When IrPt2 (No. 71) is calculated with PBEsol, the cell volume V (6 atoms) is 88.22 Å³.

When In3BAs4 (No. 38) is calculated with PBEsol, the unit cell volume is 387.1 Å³ and the number of atoms in the cell is 16.

When NbV8W3 (No. 156) is calculated with r2SCAN, the volume of the unit cell is 172.0 Å³ and the number of atoms in the cell is 12.

When SrMnZr2O6 (No. 146) is calculated with r²SCAN+U, the conventional cell volume (hexagonal axes, Z = 3) is 396.3 Å³.

We ran r²SCAN+D3(BJ) on HfTiSe2Te2 (No. 156) and found that its unit cell volume is 157.4 Å³ and its number of atoms in the cell is 6.

We ran r2SCAN on BaLi (Pm-3m) and found that its unit cell volume is 88.55 Å³ and its number of atoms in the cell is 2.

When KTlCl2 (No. 123) is calculated with PBE, the volume of the unit cell (Z = 1) is 134.6 Å³.

We ran r²SCAN+D3(BJ) on LaBiAl2O6 (No. 132) and found that its unit-cell volume is 213.2 Å³ and its number of formula units Z is 2.

When Sc7BiO4S8 (No. 107) is calculated with SevenNet-l3i5 (machine-learned potential), the unit cell volume (40 atoms) is 717.1 Å³.

We ran r2SCAN on Hf2Ta2GaSi (No. 5) and found that its cell volume V (12 atoms) is 210.4 Å³.

When Ta5Ru3 (Cmmm) is calculated with PBEsol, the unit cell volume is 254.2 Å³ and the number of atoms in the cell is 16.

We ran SOGGA on GaB2NP2 (No. 156) and found that its conventional cell volume (Z = 1) is 69.56 Å³.